Q: What does DFT (PBEsol) give for Cs2KRbAu2P2 (Pm) (at 4 GPa)?
A: The lowest optical-branch frequency at the BZ center (negative for an imaginary mode) is 47.03 1/cm.

Task: estimate the rVV10 result for PbClI (Pnma).
Answer: lowest optical-branch frequency at the BZ center (negative for an imaginary mode) 17.15 1/cm

Task: estimate the MACE-MPA-0 (machine-learned potential) result for YOsH6 (R-3m, rhombohedral) (remark: doubtful: it relaxed to a cell whose proportions differ from the given one's by over 8%).
Answer: lowest optical-branch frequency at the BZ center (negative for an imaginary mode) -571.1 1/cm

Q: What does r²SCAN+D3(BJ) give for K2LaYO4 (P2/m) (+3.38% shear strain between [010] and [001])?
A: The lowest optical-branch frequency at the BZ center (negative for an imaginary mode) is 86.99 1/cm, the orientationally averaged electronic relative permittivity ε_r,∞ is 3.426 and the mean long-wavelength refractive index is 1.851.

Task: estimate the MACE-MPA-0 (machine-learned potential) result for Zn2GaAl (C2/m) (at 12 GPa).
Answer: lowest optical-branch frequency at the BZ center (negative for an imaginary mode) 65.80 1/cm

Q: What does PET-MAD-S 1.6 (machine-learned potential) give for Rh7Ga (Fm-3m, cubic) (+0.8% uniaxial strain along [001])?
A: The lowest optical-branch frequency at the BZ center (negative for an imaginary mode) is 86.24 1/cm.

Task: estimate the DFT (PBEsol) result for ZrHfPt (P4/nmm, tetragonal) (on the lattice of ZrTiPt).
Answer: lowest optical-branch frequency at the BZ center (negative for an imaginary mode) 86.85 1/cm

Q: What does r2SCAN meta-GGA give for L10 CoPt (P4/mmm) (+2.4% uniaxial strain along [110])?
A: The lowest optical-branch frequency at the BZ center (negative for an imaginary mode) is 143.8 1/cm.